Nb2MnPd9 (P4/mmm) was studied in r2SCAN meta-GGA, where its bulk modulus B_0 equals 192 GPa.
BaCrSeO6 (C2) was studied in r2SCAN and HSE06, where its stiffness coefficient c11 equals 245 GPa, its stiffness coefficient c12 equals 101 GPa, its stiffness coefficient c13 equals 57.1 GPa, its stiffness coefficient c22 equals 224 GPa, its stiffness coefficient c23 equals 53.2 GPa and its stiffness coefficient c33 equals 141 GPa.
Within r2SCAN meta-GGA, Zr3O4NF (Amm2) is found to have a net magnetic moment μ of 0.00 Bohr magnetons per atom.
Within r2SCAN meta-GGA, WSe3 (Im-3) is found to have a cell length a of 8.947 Å, a mass per unit volume of 7.803 g/cm^3, a mean nearest-neighbour (NN) spacing of 2.482 Å, a shortest W–neighbor distance in the first coordination shell of 2.482 Å and a longest W–neighbour distance in the first coordination sphere of 2.482 Å.
MoNi3Cu2Pd2 (Pm) ((2,2) superlattice) was studied in r2SCAN meta-GGA, where its mass per unit volume equals 10.18 g/cm^3, its mean nearest-neighbour (NN) spacing equals 2.504 Å, its cell length a equals 7.276 Å, its b lattice parameter equals 3.716 Å, its c equals 7.387 Å and its angle β between the conventional lattice vectors a and c equals 90.20 deg.
Within r2SCAN with HSE06 band edges, an O monovacancy (v(O)) in strontium metavanadate (C2/m) (crystallographic site 4i, (x, y, z) = (0.02, 0, 0.68)) (remark: further charges may be stable; The perfect crystal gains by a distortion that a defect or a carrier set off in another calculation, so it is probably unstable at 0 K, and these numbers are for the undistorted form) is found to have a (2+/+) level relative to the valence band maximum of 2.17 eV and a (2+/+) level's depth below the conduction band minimum of 1.83 eV.
Rb3NbPo2Se2 (Fmm2) was studied in r2SCAN shifted to the HSE06 gap + spin-orbit coupling, where its index of refraction along a at a wavelength of 589 nm equals 2.63, its n_b(589 nm) equals 2.71 and its n_c(589 nm) equals 2.90.
Within r2SCAN meta-GGA, Sc3Co2Al (P4/mmm) is found to have a real permittivity ε′ at 633 nm of 7.8 and an ε″(633 nm) of 16.